First-principles data

compound; symmetry; theory; result
NaLi10Ca4NbSi4S20; C2; r²SCAN+rVV10; M_tot per f.u. 0.00 Bohr magnetons
perovskite NaSbO3; -; r²SCAN+rVV10; total moment μ_tot 0.00 μB per formula unit